Computed values

Q: What does hybrid DFT (HSE06) give for the (1 1 -1) face of ytterbium tantalate (YbTaO4) (P2/c, No. 13) (O-terminated, with 2 O beneath, from the bulk band edges)?
A: The E_vac − E_VBM is 8.34 eV.

Task: estimate the DFT (r2SCAN) result for the (110) surface of MgCd2S3 (Cmc21) (ending in Cd2S2 over MgCdS2, from the bulk band edges).
Answer: E_vac − E_VBM 6.61 eV

Q: What does hybrid DFT (HSE06) give for the (001) surface of CrTa2O6 (P42/mnm) (ending in half a plane of CrO2 over TaO2, from the bulk band edges)?
A: The E_vac − E_VBM is 4.94 eV.

Task: estimate the DFT (r2SCAN) result for the (0 1 -1) face of SrRuF6 (P-1, No. 2) (F-terminated, with F, F and SrRu beneath, from the bulk band edges).
Answer: E_vac − E_VBM 6.91 eV

Q: What does hybrid DFT (HSE06) give for the (1 0 0) face of MgCu2GeSe4 (I-42m, No. 121) (11.4 Å film)?
A: The E_vac − E_VBM is 6.51 eV.

Task: estimate the hybrid DFT (HSE06) result for the (011) surface of BaSm2CoO5 (Immm) (ending in half a plane of Ba over O, from the bulk band edges) (remark: 4f levels left out).
Answer: E_vac − E_VBM 3.25 eV

Task: estimate the DFT (r2SCAN) result for the (20-1) surface of beta-Ga2O3 (C2/m) (ending in Ga over O, from the bulk band edges).
Answer: E_vac − E_VBM 8.31 eV

Q: What does DFT (r2SCAN) give for the (10-10) face of La3ZnAlS7 (P6_3, No. 173) (terminated by half a layer of Zn, with S beneath, from the bulk band edges)?
A: The E_vac − E_VBM is 5.79 eV.

Task: estimate the DFT (r2SCAN) result for the (0 1 0) face of Ta3O6N (Cm, No. 8) (Ta3O6N-terminated, with Ta3O6N beneath, from the bulk band edges).
Answer: E_vac − E_VBM 7.01 eV

Task: estimate the r²SCAN+rVV10 result for the (210) surface of CO (Pnma).
Answer: E_vac − E_VBM 9.09 eV

Task: estimate the r²SCAN+U result for the (10-10) face of 4H-barium manganite.
Answer: E_vac − E_VBM 4.25 eV

Task: estimate the DFT (r2SCAN) result for the (1 1 1) face of Ga4GeS4 (Pa-3, No. 205).
Answer: E_vac − E_VBM 6.03 eV

Q: What does r²SCAN+rVV10 give for the (0 0 1) face of tin monoxide (SnO) (Cmce, No. 64) (Sn-terminated, with O beneath, from the bulk band edges)?
A: The E_vac − E_VBM is 5.16 eV.
Measurements on SnO (P4/nmm) find a surface ionisation energy of 4.65 eV (film, p-type, measured in air, photoelectron spectroscopy in air).

Task: estimate the hybrid DFT (HSE06) result for the (010) surface of Ca2FeGaO5 (Pnma) (ending in half a plane of O over Fe, from the bulk band edges).
Answer: E_vac − E_VBM 6.18 eV

Task: estimate the r²SCAN+rVV10 result for the (1 1 0) face of CsSbS2 (P2_1/c, No. 14) (Cs-terminated, with S beneath, from the bulk band edges).
Answer: E_vac − E_VBM 4.38 eV

Q: What does DFT (r2SCAN) give for the (100) surface of half-Heusler TaCoSn (F-43m) (ending in half a plane of Co over TaSn, from the bulk band edges)?
A: The E_vac − E_VBM is 4.44 eV.

Task: estimate the hybrid DFT (HSE06) result for the (11-1) surface of SrP2 (P21/c) (ending in P over P and Sr, from the bulk band edges).
Answer: E_vac − E_VBM 3.83 eV

Task: estimate the hybrid DFT (HSE06) result for the (1 0 0) face of LiGaSi2O6 clinopyroxene (C2/c, No. 15) (O-terminated, with O and Si beneath, from the bulk band edges).
Answer: E_vac − E_VBM 10.14 eV

Q: What does HISS+SOC give for a two-dimensional crystal of Li2PdI6 (P-31m, No. 162) (1 layer)?
A: The E_vac − E_VBM is 6.47 eV.

Q: What does hybrid DFT (HSE06) give for the (1 0 0) face of ScSeS (P-1, No. 2) (14.9 Å film)?
A: The E_vac − E_VBM is 5.07 eV.

Task: estimate the DFT (r2SCAN) result for the (1 1 6) face of Ca2YW2O8(AsO4) (I4_1/a, No. 88) (O-terminated, with O, O and O beneath, from the bulk band edges).
Answer: E_vac − E_VBM 7.79 eV

Q: What does DFT (r2SCAN) give for the (10-14) surface of Ba2BiSbO6 (R-3)?
A: The E_vac − E_VBM is 5.48 eV.